formula  space group  theory  result
CaMgAu2Ga intermetallic  I-4m2, #119  DFT-r2SCAN  cell volume V 211.0 Å³; number of formula units Z 2
WRh intermetallic  Pmma, #51  DFT-PBEsol  unit cell volume 57.76 Å³; number of formula units Z 2; volume per atom 14.44 Å³
ZnAl2SnAs4  Pmn21  DFT-r2SCAN  unit cell volume (16 atoms) 384.3 Å³
hafnium tantalum selenide (HfTaSe4)  P2/m, #10  PBE+D3(BJ)  cell volume V (6 atoms) 134.3 Å³
TiPt8 intermetallic  I4/mmm, #139  PET-OMAD-S (machine-learned potential)  unit cell volume 267.6 Å³; number of atoms in the cell 18
Au6In5Bi intermetallic  R32, #155  HSEsol  unit cell volume (hexagonal axes, 36 atoms) 799.0 Å³; volume per atom 22.19 Å³
InGeF3  P21, #4  r²SCAN+rVV10  cell volume V (10 atoms) 179.3 Å³
Na2Bi2SO3  Imm2, #44  MACE-MPA-0 (machine-learned potential)  volume of the conventional unit cell 322.0 Å³; number of formula units Z 2